DFT results

GFN1-xTB (tight binding) predicts that anatase (TiO₂) has a volume of the conventional unit cell of 122.2 Å³ and a number of atoms in the cell of 12. r2SCAN+D4 predicts that Ca2Mg3Zn (R-3m) has a volume of the conventional unit cell (hexagonal axes) of 462.6 Å³, a number of formula units Z of 3 and a volume per atom of 25.70 Å³. r2SCAN+D3(BJ)-ATM predicts that La₂SeSO₆Cl₂ (Pm, #6) has a volume of the conventional unit cell (12 atoms) of 274.7 Å³. MS2 predicts that Rb₂Zn₂PAs (P-6m2, #187) has a volume of the conventional unit cell of 162.5 Å³, a number of formula units Z of 1 and a volume per atom of 27.09 Å³. PET-OMat-S (machine-learned potential) predicts that rock salt PbSe has a volume of the conventional unit cell of 240.3 Å³ and a number of atoms in the cell of 8. PBEsol gives HoScMg (Pnma, #62) a volume of the conventional unit cell (12 atoms) of 303.5 Å³. PET-MAD-S 1.6 (machine-learned potential) predicts that Au₄InSb (F-43m, #216) has a volume of the conventional unit cell of 494.2 Å³ and a number of atoms in the cell of 24. r2SCAN gives Cs₂TaCl₄I₂ (I4/mmm, #139) a volume of the conventional unit cell (Z = 2) of 645.5 Å³.